Calculated properties

Al3CoTi3Ge2 in #189 by r2SCAN + SOC -> spin magnetisation 0.17 T
FeNbHf2 in #123 by r2SCAN + SOC -> spin magnetisation 0.08 T
SrCrAsO6 in P312 by r2SCAN + SOC -> spin magnetisation 0.10 T
PdCo2Ti in #123 by r2SCAN + SOC -> spin magnetisation 0.42 T
Ir2RhFe in #139 by r2SCAN + SOC -> spin magnetisation 0.73 T
Co3Ga2Ge in Cmmm by r2SCAN + SOC -> spin magnetisation 0.31 T
Co4YCaP4 in #123 by r2SCAN + SOC -> spin magnetisation 0.26 T
Rh2CoMn in #123 by r2SCAN + SOC -> spin magnetisation 1.75 T
Co8ZrY3 in #160 by r2SCAN + SOC -> spin magnetisation 0.48 T
Pt8Ni2Co in #12 by r2SCAN + SOC -> spin magnetisation 0.50 T
NbCo4Ga3 in R-3m by r2SCAN + SOC -> spin magnetisation 0.31 T
Fe2Ge in #164 by r2SCAN + SOC -> spin magnetisation 1.46 T
Co3Y4C5 in #12 by r2SCAN + SOC -> spin magnetisation 0.06 T
GaNi6Fe5 in #71 by r2SCAN + SOC -> spin magnetisation 1.55 T